{"formula": "rhombohedral NbTa₂In₂S₆", "sg": "R32, no. 155", "xc": "r²SCAN", "zz component of the S electric-field-gradient tensor in its principal axis system [×10²¹ V/m²]": 2.43, "η of the EFG at S": 0.61, "S quadrupolar coupling magnitude [MHz]": 4.08, "highest S NQR frequency [MHz]": 2.16}
{"formula": "ilmenite-type ZnSiO₃", "sg": "R3̄, no. 148", "case": "holes", "xc": "HSE06 with spin–orbit coupling", "Seebeck coefficient at 300 K and a carrier concentration of 1e+18 cm⁻³ [μV K⁻¹]": 749, "Seebeck coefficient at 300 K and a carrier concentration of 1e+19 cm⁻³ [μV K⁻¹]": 551, "Seebeck coefficient at 300 K and a carrier concentration of 1e+20 cm⁻³ [μV K⁻¹]": 354, "Seebeck coefficient at 300 K and a carrier concentration of 1e+21 cm⁻³ [μV K⁻¹]": 174}